Simulation summary

Q: What does r2SCAN give for HfInN2 (P4/nmm) (2 + 2 superlattice)?
A: The crystallographic density Dx is 10.96 g cm⁻³, the ⟨dNN⟩ is 2.270 Å, the a-axis length is 3.206 Å, the c is 9.477 Å, the average distance d_avg from Hf to the 6 nearest atoms is 2.303 Å and the average distance d_avg from In to the 6 nearest atoms is 2.303 Å.

Task: estimate the r2SCAN result for monoclinic LiBaNpO₅ (#15).
Answer: crystallographic density Dx 5.95 g cm⁻³

Q: What does r2SCAN give for tetragonal Sr₄Zn (#139)?
A: The crystallographic density Dx is 3.09 g cm⁻³, the cohesive energy (E_coh) is 1.79 eV/atom and the DOS at EF is 0.92 per eV per atom.

Q: What does r2SCAN give for Tm5In3 (P63/mcm)?
A: The crystallographic density Dx is 8.95 g cm⁻³, the ΔE vs. competing phases is 15 meV atom⁻¹ and the DOS at EF is 1.09 per eV per atom.

Task: estimate the r2SCAN+rVV10 result for Ga₁₃In₈Se₇₉ glass (remark: a learned potential made the glass).
Answer: mass density ρm 4.65 g cm⁻³

Q: What does PBEsol give for tetragonal CaNiC (#131)?
A: The crystallographic density Dx is 3.986 g cm⁻³, the ⟨dNN⟩ is 2.037 Å, the a-axis length is 3.569 Å, the c is 7.247 Å and the average nearest-neighbor distance at the 2-coordinate C site is 1.784 Å.

Task: estimate the r2SCAN+rVV10 result for titanite-type CaAlTaO₅.
Answer: crystallographic density Dx 5.47 g cm⁻³, ΔE vs. competing phases 23 meV atom⁻¹ and cohesive energy (E_coh) 6.93 eV/atom

Q: What does r2SCAN+U give for rhombohedral MnTiF₆ (#148)?
A: The crystallographic density Dx is 3.21 g cm⁻³ and the ΔE vs. competing phases is -68 meV atom⁻¹.
When MnTiF6 (VF3 type, R-3c) is measured, the density is 3.09 g/cm³ (powder, X-ray density).

Q: What does r2SCAN+rVV10 give for 78.4ZnO–18.6SnO₂–3.1Ga₂O₃ glass (mol%) (remark: a learned potential made the glass)?
A: The dens. is 5.840 g cm⁻³, the elastic modulus is 98.827 GPa, the mean cation coordination number is 4.528, the average bond length is 1.999 Å and the energy of formation ΔEf is -1.629 eV/atom.

Q: What does r2SCAN+rVV10 give for 91.2SiO₂–3.6La₂O₃–5.2ZrO₂ glass (mol%) (remark: a learned potential made the glass)?
A: The dens. is 2.667 g cm⁻³, the elastic modulus is 65.995 GPa, the mean cation coordination number is 4.187, the average bond length is 1.732 Å and the energy of formation ΔEf is -3.040 eV/atom.

Task: estimate the PBEsol result for orthorhombic FePtB₂ (#38).
Answer: crystallographic density Dx 12.25 g cm⁻³, ⟨dNN⟩ 2.016 Å, a-axis length 3.162 Å, unit-cell edge length b 3.114 Å, c 7.507 Å and average nearest-neighbor distance at the 7-coordinate Pt site 2.265 Å

Q: What does r2SCAN give for rhombohedral Mn₅Co₂ (#166)?
A: The crystallographic density Dx is 7.31 g cm⁻³.

Task: estimate the r2SCAN result for cubic VCoRhSn (#216).
Answer: crystallographic density Dx 9.47 g cm⁻³, ΔE vs. competing phases 59 meV atom⁻¹, cohesive energy (E_coh) 4.79 eV/atom and DOS at EF 0.55 per eV per atom

Task: estimate the r2SCAN result for Ni₅₆Y₃₆Si₈ glass (remark: a learned potential made the glass).
Answer: mass density ρm 6.40 g cm⁻³

Q: What does r2SCAN+rVV10 give for monoclinic IrO₃F (#14)?
A: The crystallographic density Dx is 6.93 g cm⁻³, the ΔE vs. competing phases is 40 meV atom⁻¹, the cohesive energy (E_coh) is 4.26 eV/atom and the DOS at EF is 0.38 per eV per atom.

Task: estimate the r2SCAN+rVV10 result for rhombohedral ordered MgSe₀.₈S₀.₂ (#166).
Answer: crystallographic density Dx 3.96 g cm⁻³, ΔE vs. competing phases 8 meV atom⁻¹ and cohesive energy (E_coh) 3.81 eV/atom

Task: estimate the r2SCAN+rVV10 result for 80.2ZnO–19.8Ga₂O₃ glass (mol%) (remark: a learned potential made the glass).
Answer: dens. 5.417 g cm⁻³, elastic modulus 99.580 GPa, mean cation coordination number 4.243, average bond length 1.947 Å and energy of formation ΔEf -1.717 eV/atom

Q: What does r2SCAN+rVV10 give for Ge₉As₅Sb₅Se₈₁ glass (remark: a learned potential made the glass)?
A: The mass density ρm is 4.36 g cm⁻³.

Task: estimate the r2SCAN result for tetragonal FeNi₄Zn₃ (#123).
Answer: crystallographic density Dx 8.75 g cm⁻³, ΔE vs. competing phases 17 meV atom⁻¹, cohesive energy (E_coh) 3.66 eV/atom and DOS at EF 0.43 per eV per atom

Q: What does PBEsol give for Ru2Co5Ni (I4/mmm)?
A: The crystallographic density Dx is 10.51 g cm⁻³, the ⟨dNN⟩ is 2.492 Å, the a-axis length is 4.997 Å, the c is 7.031 Å and the average nearest-neighbor distance at the 12-coordinate Ru site is 2.494 Å.

Q: What does r2SCAN give for rhombohedral Sc₄N₃ (#166)?
A: The crystallographic density Dx is 3.92 g cm⁻³, the ΔE vs. competing phases is 20 meV atom⁻¹, the cohesive energy (E_coh) is 6.22 eV/atom and the DOS at EF is 0.40 per eV per atom.

Task: estimate the r2SCAN result for Ta5B3 (Cmcm).
Answer: crystallographic density Dx 14.98 g cm⁻³, ΔE vs. competing phases 21 meV atom⁻¹ and cohesive energy (E_coh) 7.97 eV/atom

Q: What does r2SCAN give for cubic CaPd₇ (#225)?
A: The crystallographic density Dx is 10.32 g cm⁻³, the ΔE vs. competing phases is 3 meV atom⁻¹, the cohesive energy (E_coh) is 4.13 eV/atom and the DOS at EF is 1.45 per eV per atom.

Q: What does r2SCAN give for rhombohedral Ca₂Ir₃O₈ (#166)?
A: The crystallographic density Dx is 7.69 g cm⁻³, the ΔE vs. competing phases is 56 meV atom⁻¹, the cohesive energy (E_coh) is 5.34 eV/atom and the DOS at EF is 0.23 per eV per atom.